Computed values

- In5NPSb3 (Cm): SevenNet-l3i5 (machine-learned potential) cell volume V (Z = 2) 587.8 Å³
- tetragonal CsAuI3 (I4/mmm): DFT (r2SCAN) cell volume V 856.0 Å³, number of formula units Z 4, volume per atom 42.80 Å³
- Ge5Si3 (P-4m2): PET-OMat-S (machine-learned potential) cell volume V 179.5 Å³, number of formula units Z 1
- Cu3SbTe4 (I-42m): r2SCAN+rVV10 cell volume V 438.9 Å³, number of atoms in the cell 16
- Al2SeSCl2 (P-1): BEEF-vdW cell volume V (Z = 2) 339.6 Å³
- Si3As2S3 (C2): DFT (r2SCAN) cell volume V 354.4 Å³, number of formula units Z 2, volume per atom 22.15 Å³
- ScIn6Se2S6 (Fm-3m): DFT (r2SCAN) cell volume V (60 atoms) 1406 Å³
- Cd3S2Se (C2): BEEF-vdW cell volume V 292.5 Å³, number of atoms in the cell 12
- Ga4Te2SeS (R3m): HSE06+D3(BJ) cell volume V (hexagonal axes) 608.2 Å³, number of atoms in the cell 24
- FeSbO4 (I4_1md): hybrid DFT (HSE06) cell volume V 263.9 Å³, number of atoms in the cell 24
- ZrTiS4 (I-4m2): PET-OMat-S (machine-learned potential) cell volume V 271.3 Å³, number of formula units Z 2, volume per atom 22.61 Å³
- In3Ga2AlN6 (P3m1): GFN1-xTB (tight binding) cell volume V (12 atoms) 179.2 Å³